Calculated properties

## ScCr2AsO8 (Imm2)
r2SCAN meta-GGA results
enthalpy of formation: -2.21 eV/atom

## Nb2NTe2 (R-3m)
DFT (PBE) results
V/N: 20.6 A^3/atom

## ordered IrGe0.5Si0.5 (#225)
DFT (PBEsol) results
crystal density: 14.61 g/cm^3
average nearest-neighbor distance: 2.616 angstrom
unit cell dimension a: 6.042 angstrom
average distance from the Ir site to its 8 nearest neighbors: 2.616 angstrom

## Pb2(BO3)Br (P321)
r2SCAN+rVV10 results
crystal density: 6.46 g/cm^3
energy relative to the most stable decomposition products: -4 meV per atom
crystal binding energy relative to isolated atoms: 5.01 eV/atom

## BiHgS2Cl (Pnma)
r2SCAN+D3 results
V/N: 24.0 A^3/atom

## ordered Mg0.5Hg0.5S (#115), -3% uniaxial strain along [001], other dimensions held
RPBE+SOC results
calculated minimum direct energy gap: 1.398 eV

## ScBO3 (#167)
a learned potential, harmonic, on a structure that the potential relaxed and DFT didn't results
frequency of the softest zone-centre optic mode with a machine-learning interatomic potential (negative when imaginary): 199 1/cm
maximum phonon frequency at Γ from a machine-learned interatomic potential (no NAC): 1252 1/cm
MLIP-predicted frequency of the softest cell-doubling mode (negative for an unstable mode): 130 1/cm
frequency of the most unstable phonon mode with a machine-learned interatomic potential (negative, or 0 if all modes are stable): 0 1/cm
maximum phonon frequency (machine-learning potential): 1431 1/cm
average phonon frequency from a machine-learning interatomic potential: 550 1/cm

## CuScSi (#194)
r2SCAN, from the optical spectrum results
Drude plasma energy ħω_p: 3.31 eV

## Y2CaSe4 (#65)
r2SCAN+rVV10 results
crystal density: 4.67 g/cm^3
crystal binding energy relative to isolated atoms: 5.22 eV/atom
experiment: Y2CaSe4 (Yb3Se4 type): density 4.47 g/cm³ (X-ray)

## AlPN2 (Pmn21)
r2SCAN meta-GGA results
V/N: 12.9 A^3/atom

## ferroelectric LiNbO3 (R3c)
DFT (PBEsol) results
calculated band gap Eg: 3.47 eV
experiment: band gap 4.0 eV (approximate value)

## Pt2Zn (I4/mmm)
PET-MAD, in a cluster expansion on structures that the potential relaxed and DFT didn't results
E_ord (MLIP-CE): 26 meV per atom

## AcLuCl6 (#149)
HSE06 hybrid DFT results
calculated band gap Eg: 6.33 eV

## BiInAu2Y2 (#122)
DFT (PBE) results
calculated band gap Eg: 0.00 eV

## BeOHF (#19)
r2SCAN+rVV10 results
crystal density: 2.37 g/cm^3
crystal binding energy relative to isolated atoms: 4.99 eV/atom

## CsCl-type InRh
DFT (PBEsol) results
remark: without LO-TO splitting
highest Γ-point phonon frequency: 179 1/cm

## stannite-type SnCdCu2Te4
PBEsol+D3(BJ) results
calculated band gap Eg: 0.00 eV

## C14 HfAl2 (P63/mmc), (10-10) surface, 4.5 Å film
DFT (PBEsol) results
near-Fermi-level density of states (DOS, window half-width ≈ 0.2 eV): 0.811 states/eV per atom

## (10-10) ordered ZnS0.5Se0.5 surface (#186), 13.4 Å film
DFT-LDA results
calculated minimum direct energy gap: 1.464 eV

## ordered Cs0.5Li0.5AuS (#12)
rev-vdW-DF2 results
remark: doubtful: it includes the strain energy of another functional's geometry
ΔH_mix relative to CsLi3S2 (P-3m1) and CsAu3S2 (P-3m1): -77.70 meV per atom

## ZnCN2 (#119)
DD-RSH-CAM with spin-orbit coupling results
calculated lowest direct band-to-band transition energy minus band gap in DD-RSH-CAM: 0.63 eV

## Fe3LaGe (#129)
r2SCAN meta-GGA results
crystal density: 7.12 g/cm^3
energy relative to the most stable decomposition products: 130 meV per atom
crystal binding energy relative to isolated atoms: 4.61 eV/atom
electronic DOS g(EF): 0.89 per eV per atom

## (11-20) Al2GaP2As surface (#156), 3.9 Å film
HSE06@PBE results
calculated band gap Eg: 2.73 eV

## Li3Cu4S4 (P2/m)
r2SCAN+rVV10, for the best-conducting or the mean polarisation results
lowest plasmon excitation energy (polarization-averaged or polarized along the best-conducting direction): 1.65 eV